DFT results

Within DFT (r2SCAN), alpha-Sm2S3 (600 K) is found to have a frequency below which heat is carried (50%) of 51 cm-1 and a frequency below which heat is carried (90%) of 129 cm-1.
Bi2FeCrO6 (space group R3, rhombohedral) (300 K) was studied in r2SCAN+U, where its frequency below which heat is carried (50%) equals 43 cm-1 and its frequency below which heat is carried (90%) equals 154 cm-1.
Within r2SCAN+rVV10, Pt2VS6 (space group P-1, triclinic) (300 K) is found to have a frequency below which heat is carried (50%) of 39 cm-1 and a frequency below which heat is carried (90%) of 98 cm-1.
Within r2SCAN+rVV10, MgHgSe2 (space group Cm, monoclinic) (300 K) is found to have a frequency below which heat is carried (50%) of 39 cm-1 and a frequency below which heat is carried (90%) of 178 cm-1.
Within r2SCAN+rVV10, Hf2Se3S (space group Pmn21, orthorhombic) (600 K) is found to have a frequency below which heat is carried (50%) of 36 cm-1 and a frequency below which heat is carried (90%) of 96 cm-1.
CuWO4 (space group P-1, triclinic) (300 K) was studied in DFT (r2SCAN), where its frequency below which heat is carried (50%) equals 50 cm-1 and its frequency below which heat is carried (90%) equals 179 cm-1.
Within DFT (r2SCAN), YIn(BO3)2 (space group R-3, rhombohedral) (300 K) is found to have a frequency below which heat is carried (50%) of 78 cm-1 and a frequency below which heat is carried (90%) of 183 cm-1.
Within DFT (r2SCAN), TmPtSb (space group F-43m) (at 300 K) is found to have a frequency below which heat is carried (50%) of 57 cm-1 and a frequency below which heat is carried (90%) of 128 cm-1.